Na2Be(CO3)2 [C2]; r²SCAN; E_f: -1.97 eV atom⁻¹
YAcCF2 [P3m1]; r2SCAN+rVV10; E_f: -2.54 eV atom⁻¹
FeMnO2 [C2/m, No. 12]; r2SCAN+U; E_f: -1.69 eV atom⁻¹
LaNiAcO4 [I4mm]; r2SCAN+U; E_f: -3.02 eV atom⁻¹
SmPtSb [F-43m]; PBE; E_f: -1.18 eV atom⁻¹
MgMn(HF2)2F2 [P4/mnc]; PBE0; E_f: -2.61 eV atom⁻¹
chalcopyrite GaAgSe2; HSE06; E_f: -0.58 eV atom⁻¹ [measured: formation enthalpy = -239.4 kJ/mol (298 K, EMF)]
Sr2Pt2In [Immm]; PBE; E_f: -0.78 eV atom⁻¹
AgAsSe2 [R3m, No. 160]; r2SCAN+rVV10; E_f: -0.04 eV atom⁻¹ [measured: AgAsSe2 (phase not stated): formation enthalpy = -54.4 kJ/mol (298 K, EMF)]
Zn2MnAs2 [P-3m1, No. 164]; r²SCAN; E_f: -0.25 eV atom⁻¹
Li2CuCrO4 [Imma]; r²SCAN; E_f: -1.86 eV atom⁻¹
CuScAs2 [P4/nmm, No. 129]; PBEsol; E_f: -0.75 eV atom⁻¹